Simulation summary

tetragonal Y₄AlS₃ (I4/mmm) was studied in vdW-DF3-opt1, where its unit-cell volume equals 352.3 Å³ and its number of atoms in the cell equals 16.
Within r2SCAN, rhombohedral ZrVN₂ (R3̄m) is found to have a unit-cell volume (hexagonal axes) of 124.5 Å³ and a number of formula units Z of 3.
Within r2SCAN, hexagonal Hf₄GaAlC₂ (P6̄m2) is found to have a unit-cell volume of 131.0 Å³ and a number of atoms in the cell of 8.
Within HSEsol, orthorhombic CsBaPS₄ (Pnma) is found to have a unit-cell volume of 786.5 Å³ and a number of atoms in the cell of 28.
monoclinic Al₂SnO₅ (P2/m) was studied in r2SCAN, where its unit-cell volume equals 104.4 Å³ and its number of formula units Z equals 1.
Within PBE, cubic Nb₃Au (Pm3̄n) is found to have a unit-cell volume (Z = 2) of 143.7 Å³.
trigonal BaInFeF₆ (P3m1) was studied in LDA+U, where its unit-cell volume equals 123.6 Å³ and its number of formula units Z equals 1.
Sc3GaO (Cmcm) was studied in r2SCAN, where its unit-cell volume (Z = 4) equals 333.1 Å³ and its volume per atom equals 16.65 Å³.
SnBr2F2 (C2/c) was studied in r2SCAN+rVV10, where its unit-cell volume equals 484.4 Å³ and its number of formula units Z equals 4.
WCo (P4/mmm) was studied in r2SCAN, where its unit-cell volume equals 25.75 Å³ and its number of atoms in the cell equals 2.
Pt (Cmcm) was studied in LDA, where its unit-cell volume equals 59.25 Å³, its number of atoms in the cell equals 4 and its volume per atom equals 14.81 Å³.
NaZr2BiTe2 (R-3m) was studied in r2SCAN, where its unit-cell volume (hexagonal axes, Z = 3) equals 506.2 Å³.
monoclinic Mg₂Pb₂S₂TeSe (Pm) was studied in r2SCAN, where its unit-cell volume equals 252.6 Å³ and its number of formula units Z equals 1.
Within r2SCAN, tetragonal LaAuBiSb (P4/nmm) is found to have a unit-cell volume of 219.8 Å³ and a number of formula units Z of 2.
Within EAM (force field), rhombohedral MoAg₂ (R3̄m) is found to have a unit-cell volume (hexagonal axes, Z = 3) of 156.5 Å³.
tetragonal La₂CoO₄ (I4/mmm) was studied in r2SCAN, where its unit-cell volume equals 190.3 Å³ and its number of formula units Z equals 2.